Ba2GeO4 in Pnma (T/K = 600) was studied in DFT-r2SCAN, where its frequency below which heat is carried in 100 nm grains (50%) equals 42 cm-1 and its frequency below which heat is carried in 100 nm grains (90%) equals 215 cm-1. Within MACE-MPA-0 (machine-learned potential), BaLa2Ga3 in P4/mmm is found to have a shear modulus (Hill average) of 18.94 GPa, a Young's modulus (Hill average) of 48.54 GPa, an elastic constant C11 of 51.24 GPa, an elastic constant C12 of 32.35 GPa, an elastic constant C13 of 28.15 GPa and an elastic constant C33 of 53.05 GPa.